{"formula": "hexagonal Ni7Sn", "sg": "P-6m2, #187", "case": "-3.6% biaxial strain in the (0001) plane", "xc": "r2SCAN meta-GGA", "perpendicular strain ε⊥ along the (0001) normal [%]": 2.673}
{"formula": "In2AlN3", "sg": "P3m1", "case": "-2% biaxial strain in the (0001) plane", "xc": "r2SCAN meta-GGA", "perpendicular strain ε⊥ along the (0001) normal [%]": 1.102}
{"formula": "trigonal Sc3UCo6Ge2", "sg": "P3m1, #156", "case": "+2% biaxial strain in the (0001) plane", "xc": "r2SCAN meta-GGA", "perpendicular strain ε⊥ along the (0001) normal [%]": -1.476}